## Ca2BN2H (Pnma)
r2SCAN meta-GGA results
volume of the conventional unit cell (Z = 4): 333.1 Å³

## orthorhombic K2CoO3 (Cmcm, orthorhombic)
r²SCAN+U results
volume of the conventional unit cell (24 atoms): 431.0 Å³

## V2Ga5 (P4/mbm)
r2SCAN meta-GGA results
volume of the conventional unit cell (Z = 2): 216.3 Å³

## orthorhombic indium orthotantalate (Cmmm, orthorhombic)
PET-OMat-S (machine-learned potential) results
volume of the conventional unit cell: 153.7 Å³
number of atoms in the cell: 12
volume per atom: 12.81 Å³

## monoclinic GaHf3N5 (C2/m, monoclinic)
r2SCAN meta-GGA results
volume of the conventional unit cell (Z = 4): 447.8 Å³
volume per atom: 12.44 Å³

## cubic Al2WMo (Fm-3m, cubic)
EAM (force field) results
volume of the conventional unit cell: 260.5 Å³
number of formula units Z: 4
volume per atom: 16.28 Å³

## orthorhombic Na4Au2PSb (Amm2, orthorhombic)
PBEsol+D3(BJ)-ATM+SOC results
volume of the conventional unit cell (16 atoms): 346.8 Å³
volume per atom: 21.68 Å³

## orthorhombic LiBaCuTe2 (Fddd, orthorhombic)
r2SCAN meta-GGA results
volume of the conventional unit cell: 2170 Å³
number of atoms in the cell: 80